DFT results

rhombohedral yttrium magnesium vanadium oxide Y2MgVO6 (R-3) / DFT-HSE06 / largest unsigned sphere-projected magnetic moment among vanadium sites 0.78 Bohr magnetons
monoclinic K3GdAs2S8 (C2/c) / r2SCAN+rVV10 / asymptotic Curie temperature 1.9 K
Ca2ZrWO6 (P21/c) / r2SCAN+U / elastic constant C46 1.9 GPa
LaAuOS (Cmme) / DFT (LDA) / lowest ω_opt(Γ) (< 0 if imaginary) 39.41 cm⁻¹
monoclinic cerium iron carbide CeFeC2 (Cc) / DFT-r2SCAN / modulus of rigidity 87 GPa / Young modulus 216 GPa
Sn2SbSe3 (Immm) / r2SCAN+rVV10 / electric field gradient Vzz at Sn -2.98 ×10²¹ V/m² / tin electric field gradient (EFG) asymmetry parameter 0.70 / electric field gradient Vzz at Sb -21.0 ×10²¹ V/m² / antimony electric field gradient (EFG) asymmetry parameter 0.77 / magnitude of CQ(Sb) 275 MHz / position of the highest-frequency peak in the antimony NQR spectrum 75.7 MHz
rhombohedral molybdenum fluoride MoF3 (R-3c) / DFT-HSE06 / computed bandgap 4.07 eV
trigonal Mg3Cd3SeTe5 (P3m1) / vdW-DF2 / ΔHf -0.78 eV/atom
triclinic C13H10INO4 (P-1) / r2SCAN+rVV10 / volume 10.5 Å³ per atom
rhombohedral Sb4Se3 (R-3m), electron carriers / r2SCAN + spin-orbit coupling (remark: The undoped crystal's own electrons and holes change the coefficient by 10 μV/K or more up to 10²⁰ per cm³ at 300 K, up to 10²⁰ at 600 K and up to 10²⁰ at 900 K, and the second set's often at heavier doping and lower temperature too. Those values, of which some even have their sign reversed, hang on the overlap, and on giving electrons and holes the same relaxation time. r2SCAN can close a real gap. HSE06 gives these bands no gap) / S (900 K, doping 1e+20 cm⁻³) -22 μV/K / S (900 K, doping 1e+21 cm⁻³) -81 μV/K
orthorhombic intermetallic Hf2Ga2Al (100) (Fdd2), 9.3 Å film / DFT-r2SCAN / electronic density of states near the Fermi level (within about 0.2 eV) 0.590 states/eV per atom
monoclinic barium praseodymium cobalt oxide Ba2Pr2Co4O11 (P2/m) / r2SCAN+U / electric field gradient Vzz at Ba -6.21 ×10²¹ V/m² / barium electric field gradient (EFG) asymmetry parameter 0.76 / magnitude of CQ(Ba) 35.5 MHz / position of the highest-frequency peak in the barium NQR spectrum 19.4 MHz
Fe5Zn (Cmmm) / DFT-r2SCAN (remark: metallic, and in good metals electrons carry most of the heat) / Pugh's ratio B/G 2.54 / speed of longitudinal sound waves 5.53 km s⁻¹ / transverse speed of sound 2.81 km s⁻¹ / vm 3.15 km s⁻¹ / Debye temperature TD 410 K / κ_min 1.2 W/mK
rhombohedral Ba3(PO4)2 (R-3m) / DFT-HSE06 / high-frequency relative permittivity 3.01 / refractive index n 1.73 / birefringence magnitude 0.003 / reflectivity below the band gap 0.072 / electronic polarizability 18.3 Å³ per formula unit; vs observed: refractive index 1.645 (at 589 nm, greatest principal value)
rhombohedral ordered Sr0.5Ca0.5O (R-3m) / DFT-r2SCAN / incompressibility 104 GPa
α-TeI / r2SCAN+rVV10 / E above hull 8 meV atom⁻¹ / cohesive energy (E_coh) 2.06 eV/atom / mass per unit volume 5.42 g/cm^3 / ΔEf with SOC -0.078 eV/atom; vs observed: density 5.41 g/cm³ (α, single crystal, observed density, direct density measurement), formation enthalpy -7.95 kJ/mol, or -0.0412 eV/atom (α, 298.15 K, vapour pressure)
bcc Na (100)/CrB-type NiB (010) stack / r2SCAN+rVV10 / work of interfacial separation 1.23 J/m² / shortest nearest-neighbour distance across the interface 2.59 Å / contact potential -2.54 eV
CuMn(PO4)2 (P21/m), at 300 K / r2SCAN+U / lattice contribution to the thermal conductivity along a within one grain of size 100 nm 1.2 W/mK / lattice thermal conductivity κL of an individual 100 nm crystallite along the b axis 4.0 W/mK / lattice contribution to the thermal conductivity along c within one grain of size 100 nm 2.7 W/mK
tetragonal intermetallic WPt5 (P4/mmm), at 15 GPa / DFT-r2SCAN / volume 14.7 Å³ per atom
tetragonal intermetallic Pd5AuPb2 (P4/mmm) / DFT-r2SCAN / ΔHf -0.25 eV/atom
CrPaSiO6 (P-31c) / r2SCAN+U / volume 10.6 Å³ per atom
tetragonal intermetallic Zr4IrCu (I422) / DFT-r2SCAN / ε″ (interband, 3 eV) 15 / ε″ (interband, 5 eV) 9.6
SrBePH (P3m1) / MACE-MPA-0 (machine-learned potential) / Voigt–Reuss–Hill shear modulus 47.43 GPa / VRH-averaged elastic modulus E 114.4 GPa / C11 154.5 GPa / C12 41.23 GPa / C13 29.16 GPa / C33 94.18 GPa
CuZn (110)/rhombohedral perovskite-type LaAlO3 (11−20) interface / r2SCAN+rVV10 (remark: this method failed a lab check: a work of adhesion's change between two substrates) / work of separation (WoS) 0.86 J/m² / adhesion work (no more than twice the surface energy of the metal) 0.86 J/m² / Young's contact angle 118 °
rhombohedral strontium nickel platinum oxide Sr3NiPtO6 (R-3c) / DFT-HSE06 / computed bandgap 4.19 eV
rhombohedral yttrium uranium oxide YU2O7 (R-3m) / DFT-r2SCAN / volume 12.8 Å³ per atom
rhombohedral cesium thallium ruthenium iodide Cs2TlRuI6 (R-3) / r2SCAN+rVV10 / magnetic moment 0.00 Bohr magnetons per atom
orthorhombic vanadium carbide V2C (Pbcn) / DFT-r2SCAN / temperature coefficient of resistivity at 300 K 0.43 % per K / volume resistivity at 77 K 4.3 uOhm cm / 8 nm wire resistivity at 300 K along the best of three axes 61 uOhm cm / current-weighted MFP at 300 K 4.4 nm / τ_Drude (300 K) 15 fs / electronic contribution to the thermal conductivity at 300 K (Wiedemann–Franz law) 15 W/mK
TaNi3 on diamond(001) / r2SCAN with HSE06 band edges (remark: this method failed its lab check) / electron injection barrier 4.65 eV / hole injection barrier 0.64 eV
tetragonal ordered Mg0.2Cd0.8O (I-4) / DFT-r2SCAN / Frohlich constant for electrons 0.554 / electron polaron binding energy Ep 32 meV / effective mass of the electron polaron 0.17 m0 / valence-band Fröhlich constant 2.00 / stabilisation energy of the hole polaron 118 meV
La3Ti2O4N3 (I-4m2) / DFT-r2SCAN / mean Bader charge on lanthanum atoms 2.04 e / mean Bader charge on titanium atoms 2.15 e / mean Bader charge on oxygen atoms -1.38 e / mean Bader charge on nitrogen atoms -1.64 e
Ca4SiP (P4/mmm) / DFT-r2SCAN / fraction of daylight transmitted by a 10-nm-thick film 54 % / width of the energy range where the principal components of Re ε differ in sign 0.00 eV / average interband contribution to Im(ε) in the 800–2500 nm range 0.39